Computed values

BaGaGeH (P3m1) (T/K = 600) was studied in r2SCAN, where its frequency ω at which the normalized cumulative κ<sub>L</sub> reaches 50% equals 62 cm^-1 and its frequency ω at which the normalized cumulative κ<sub>L</sub> reaches 90% equals 121 cm^-1.

Sr<sub>2</sub>SeS (R-3m) (T/K = 600) was studied in r2SCAN+rVV10, where its frequency ω at which the normalized cumulative κ<sub>L</sub> reaches 50% equals 66 cm^-1 and its frequency ω at which the normalized cumulative κ<sub>L</sub> reaches 90% equals 119 cm^-1.

sodium cadmium orthophosphate (Pnma) (T/K = 600) was studied in r2SCAN, where its frequency ω at which the normalized cumulative κ<sub>L</sub> reaches 50% equals 54 cm^-1 and its frequency ω at which the normalized cumulative κ<sub>L</sub> reaches 90% equals 203 cm^-1.

Ag4Ni3Sb2O10 (C2/m) (at 600 K) was studied in r2SCAN+U, where its frequency ω at which the normalized cumulative κ<sub>L</sub> reaches 50% equals 48 cm^-1 and its frequency ω at which the normalized cumulative κ<sub>L</sub> reaches 90% equals 198 cm^-1.

cesium iron sulfide (CsFe<sub>2</sub>S<sub>3</sub>) (Cmcm) (T/K = 300) was studied in r2SCAN+rVV10, where its frequency ω at which the normalized cumulative κ<sub>L</sub> reaches 50% equals 49 cm^-1 and its frequency ω at which the normalized cumulative κ<sub>L</sub> reaches 90% equals 179 cm^-1.

rhombohedral trinickel carbide (T/K = 300) was studied in r2SCAN, where its frequency ω at which the normalized cumulative κ<sub>L</sub> reaches 50% equals 98 cm^-1 and its frequency ω at which the normalized cumulative κ<sub>L</sub> reaches 90% equals 237 cm^-1.

Ag<sub>2</sub>Al<sub>2</sub>SeS<sub>3</sub> (C2) (T/K = 300) was studied in r2SCAN, where its frequency ω at which the normalized cumulative κ<sub>L</sub> reaches 50% equals 36 cm^-1 and its frequency ω at which the normalized cumulative κ<sub>L</sub> reaches 90% equals 223 cm^-1.

Within r2SCAN, Ba<sub>7</sub>Ge(BO<sub>3</sub>)<sub>6</sub> (R-3) (T/K = 300) is found to have a frequency ω at which the normalized cumulative κ<sub>L</sub> reaches 50% of 39 cm^-1 and a frequency ω at which the normalized cumulative κ<sub>L</sub> reaches 90% of 131 cm^-1.

Within r2SCAN+rVV10, Ge4Se3S (P-1) (at 600 K) is found to have a frequency ω at which the normalized cumulative κ<sub>L</sub> reaches 50% of 43 cm^-1 and a frequency ω at which the normalized cumulative κ<sub>L</sub> reaches 90% of 93 cm^-1.

Mg14ZnMnO16 (Pmmm) (at 300 K) was studied in r2SCAN+U, where its frequency ω at which the normalized cumulative κ<sub>L</sub> reaches 50% equals 70 cm^-1 and its frequency ω at which the normalized cumulative κ<sub>L</sub> reaches 90% equals 309 cm^-1.

CaTi4O9 (P4/n) (at 300 K) was studied in r2SCAN, where its frequency ω at which the normalized cumulative κ<sub>L</sub> reaches 50% equals 71 cm^-1 and its frequency ω at which the normalized cumulative κ<sub>L</sub> reaches 90% equals 334 cm^-1.

iron oxide (Fe<sub>5</sub>O<sub>8</sub>) (C2/m) (T/K = 600) was studied in r2SCAN+U, where its frequency ω at which the normalized cumulative κ<sub>L</sub> reaches 50% equals 75 cm^-1 and its frequency ω at which the normalized cumulative κ<sub>L</sub> reaches 90% equals 258 cm^-1.

Within r2SCAN, CaIn2P2 (P63/mmc) (at 300 K) is found to have a frequency ω at which the normalized cumulative κ<sub>L</sub> reaches 50% of 45 cm^-1 and a frequency ω at which the normalized cumulative κ<sub>L</sub> reaches 90% of 114 cm^-1.

BaSb2B4O12 (C2/c) (at 300 K) was studied in r2SCAN, where its frequency ω at which the normalized cumulative κ<sub>L</sub> reaches 50% equals 57 cm^-1 and its frequency ω at which the normalized cumulative κ<sub>L</sub> reaches 90% equals 211 cm^-1.

calcium magnesium silicide (Pnma) (T/K = 600) was studied in r2SCAN, where its frequency ω at which the normalized cumulative κ<sub>L</sub> reaches 50% equals 89 cm^-1 and its frequency ω at which the normalized cumulative κ<sub>L</sub> reaches 90% equals 202 cm^-1.

Within r2SCAN, aluminogermanate sodalite Li<sub>4</sub>Al<sub>3</sub>Ge<sub>3</sub>O<sub>12</sub>I (T/K = 300) is found to have a frequency ω at which the normalized cumulative κ<sub>L</sub> reaches 50% of 36 cm^-1 and a frequency ω at which the normalized cumulative κ<sub>L</sub> reaches 90% of 121 cm^-1.

BaFe2Se3 (Pm) (at 300 K) was studied in r2SCAN+rVV10, where its frequency ω at which the normalized cumulative κ<sub>L</sub> reaches 50% equals 51 cm^-1 and its frequency ω at which the normalized cumulative κ<sub>L</sub> reaches 90% equals 194 cm^-1.

HfZrSeS5 (Pm) (at 300 K) was studied in r2SCAN+rVV10, where its frequency ω at which the normalized cumulative κ<sub>L</sub> reaches 50% equals 52 cm^-1 and its frequency ω at which the normalized cumulative κ<sub>L</sub> reaches 90% equals 127 cm^-1.

Within r2SCAN, Ba<sub>2</sub>CuO<sub>2</sub>Se (P4/mmm) (T/K = 600) is found to have a frequency ω at which the normalized cumulative κ<sub>L</sub> reaches 50% of 70 cm^-1 and a frequency ω at which the normalized cumulative κ<sub>L</sub> reaches 90% of 207 cm^-1.

Within r2SCAN, calcium lanthanum phosphide (Ca<sub>3</sub>LaP<sub>3</sub>) (P2<sub>1</sub>3) (T/K = 300) is found to have a frequency ω at which the normalized cumulative κ<sub>L</sub> reaches 50% of 53 cm^-1 and a frequency ω at which the normalized cumulative κ<sub>L</sub> reaches 90% of 187 cm^-1.

B20 PtAl (T/K = 300) was studied in r2SCAN, where its frequency ω at which the normalized cumulative κ<sub>L</sub> reaches 50% equals 68 cm^-1 and its frequency ω at which the normalized cumulative κ<sub>L</sub> reaches 90% equals 104 cm^-1.

strontium magnesium arsenide (Sr<sub>2</sub>MgAs<sub>2</sub>) (Cmc2<sub>1</sub>) (T/K = 600) was studied in r2SCAN+rVV10, where its frequency ω at which the normalized cumulative κ<sub>L</sub> reaches 50% equals 43 cm^-1 and its frequency ω at which the normalized cumulative κ<sub>L</sub> reaches 90% equals 107 cm^-1.

orthorhombic YFO (T/K = 300) was studied in r2SCAN+U, where its frequency ω at which the normalized cumulative κ<sub>L</sub> reaches 50% equals 72 cm^-1 and its frequency ω at which the normalized cumulative κ<sub>L</sub> reaches 90% equals 253 cm^-1.

Within r2SCAN, GdYScSbO<sub>7</sub> (Imma) (T/K = 300) is found to have a frequency ω at which the normalized cumulative κ<sub>L</sub> reaches 50% of 57 cm^-1 and a frequency ω at which the normalized cumulative κ<sub>L</sub> reaches 90% of 359 cm^-1.

silver scandium telluride (AgScTe<sub>2</sub>) (P-3m1) (T/K = 300) was studied in r2SCAN+rVV10, where its frequency ω at which the normalized cumulative κ<sub>L</sub> reaches 50% equals 47 cm^-1 and its frequency ω at which the normalized cumulative κ<sub>L</sub> reaches 90% equals 194 cm^-1.

Within r2SCAN+rVV10, aluminum iridium bromide (AlIrBr<sub>6</sub>) (C2) (T/K = 600) is found to have a frequency ω at which the normalized cumulative κ<sub>L</sub> reaches 50% of 37 cm^-1 and a frequency ω at which the normalized cumulative κ<sub>L</sub> reaches 90% of 80 cm^-1.

Within r2SCAN+rVV10, InGaSeS<sub>2</sub> (Cmc2<sub>1</sub>) (T/K = 300) is found to have a frequency ω at which the normalized cumulative κ<sub>L</sub> reaches 50% of 36 cm^-1 and a frequency ω at which the normalized cumulative κ<sub>L</sub> reaches 90% of 96 cm^-1.

gadolinium sesquichloride (C2/m) (T/K = 600) was studied in r2SCAN+rVV10, where its frequency ω at which the normalized cumulative κ<sub>L</sub> reaches 50% equals 41 cm^-1 and its frequency ω at which the normalized cumulative κ<sub>L</sub> reaches 90% equals 90 cm^-1.

Within r2SCAN, Hf3N4 (C2/m) (at 600 K) is found to have a frequency ω at which the normalized cumulative κ<sub>L</sub> reaches 50% of 80 cm^-1 and a frequency ω at which the normalized cumulative κ<sub>L</sub> reaches 90% of 234 cm^-1.

Within r2SCAN, titanium aluminum carbide (Ti<sub>3</sub>AlC<sub>4</sub>) (Pm-3m) (T/K = 600) is found to have a frequency ω at which the normalized cumulative κ<sub>L</sub> reaches 50% of 161 cm^-1 and a frequency ω at which the normalized cumulative κ<sub>L</sub> reaches 90% of 415 cm^-1.

Cu<sub>2</sub>Ga<sub>2</sub>Se<sub>3</sub>S (C2) (T/K = 300) was studied in r2SCAN, where its frequency ω at which the normalized cumulative κ<sub>L</sub> reaches 50% equals 30 cm^-1 and its frequency ω at which the normalized cumulative κ<sub>L</sub> reaches 90% equals 68 cm^-1.

Sr<sub>2</sub>Bi<sub>2</sub>O<sub>2</sub>S<sub>3</sub> (C2/m) (T/K = 300) was studied in r2SCAN, where its frequency ω at which the normalized cumulative κ<sub>L</sub> reaches 50% equals 48 cm^-1 and its frequency ω at which the normalized cumulative κ<sub>L</sub> reaches 90% equals 216 cm^-1.